Computed values

LaCr2Al20 (space group Fd-3m); r2SCAN; local magnetic moment on Cr: 1.76 Bohr magnetons
ZrTiS4 (space group C2/m); r2SCAN+rVV10; stiffness coefficient c44: 51.4 GPa; stiffness coefficient c55: 33.9 GPa; stiffness coefficient c66: 19.2 GPa; stiffness coefficient c15: -9.9 GPa; stiffness coefficient c25: -6.8 GPa; stiffness coefficient c35: -37.9 GPa
Hf2Fe3Si (space group P63/mmc, #194); r2SCAN; free-carrier plasma frequency: 3.16 eV; rms electron group velocity at E_F: 3.90 ×10⁵ m/s; bulk resistivity × electron mean free path: 20.5 ×10⁻¹⁶ Ω m²; lowest Drude plasma frequency: 2.38 eV; largest principal plasma frequency: 4.31 eV; figure of merit ρλ along the optimal transport axis: 11.6 ×10⁻¹⁶ Ω m²
Fe2NiZn (space group P4mm, #99); r2SCAN; saturation magnetisation μ_0M_s: 1.46 T; spin polarization at the Fermi level: -46 %